Task: estimate the r²SCAN result for largely disordered Pb3Ru on amorphous HfSiO4 with 2 O/nm² between them (remark: a learned potential made the glass).
Answer: electrode work function (WF) after interface cleavage 4.024 eV and unrelaxed W_sep 0.723 J/m^2

Task: estimate the r²SCAN result for the crystalline Mo3Pt–a-ZrO2 interface, with 7 O/nm² at the interface (remark: a learned potential made the glass).
Answer: electrode work function (WF) after interface cleavage 5.570 eV and unrelaxed W_sep 2.475 J/m^2

Task: estimate the r²SCAN result for Co3Al on amorphous ZrO2 (remark: a learned potential made the glass).
Answer: electrode work function (WF) after interface cleavage 4.23 eV and unrelaxed W_sep 2.08 J/m^2

Task: estimate the r²SCAN result for the crystalline Zr3ScC4–a-Al2O3 interface, with 2 O/nm² at the interface (remark: a learned potential made the glass).
Answer: electrode work function (WF) after interface cleavage 4.384 eV and unrelaxed W_sep 3.404 J/m^2

Q: What does r²SCAN give for the Ni3Ru–a-HfSiO4 interface (remark: a learned potential made the glass)?
A: The electrode work function (WF) after interface cleavage is 4.443 eV and the unrelaxed W_sep is 1.141 J/m^2.